DFT (r2SCAN) run on langasite-type ZrGa5La3O14 finished: shear modulus = 48 GPa, Young's modulus = 128 GPa
hybrid DFT (HSE06) run on triclinic InZn3CuS5 (P1), indium-on-zinc antisite defect, 1a position with (x, y, z) = (0.0, 0.2, 0.4) finished: transition level above valence band (+1/0) = 2.14 eV, transition level below conduction band (+1/0) = 0.03 eV